compound  space group  theory  result
α-Ga4GeO8  -  DFT-HSE06  cell volume V (Z = 2) 282.4 Å³
Fe5Co  P-3m1  MACE-MPA-0 (machine-learned potential)  unit-cell volume (Z = 1) 70.83 Å³
Ag6Mo2O7ClF3  P3m1  DFT-r2SCAN  volume of the unit cell (19 atoms) 283.5 Å³
La7B  P21/c  DFT-r2SCAN  unit cell volume 2158 Å³; number of atoms in the cell 64; volume per atom 33.72 Å³